DFT results

Compound	Symmetry	Case	Method	Result	measured
Ag2CdGeS4	Pmn21	Si substituting for Ge, 1 in 4	hybrid DFT (HSE06)	calculated widest gap near the Fermi level 1.901 eV; calculated gap between filled and empty levels 1.901 eV	undoped Ag2CdGeS4 (orthorhombic, Pna2_1, Pna21): band gap = 2.32 eV
wurtzite-stannite Cu2HgSiS4	-	antimony atom occupying a mercury lattice site (Sb(Hg)), 1 in 4	sX-LDA	calculated widest gap near the Fermi level 0.823 eV; calculated gap between filled and empty levels 0.607 eV; net spin moment of the cell 1 μB; largest spin moment on one atom 0.547 μB	-
InGaAl4As6	Cm	neutral As vacancy (site 2 of 6), 36-atom cell	r²SCAN+D3(BJ)-ATM	calculated widest gap near the Fermi level 0.335 eV; calculated gap between filled and empty levels 0.000 eV	-
ordered KPbAs0.5Sb0.5	P3m1, no. 156	neutral antisite antimony on the lead sublattice (Sb(Pb)) (next to 3 Sb), 24-atom cell	hybrid DFT (HSE06)	calculated widest gap near the Fermi level 0.358 eV; calculated gap between filled and empty levels 0.000 eV	-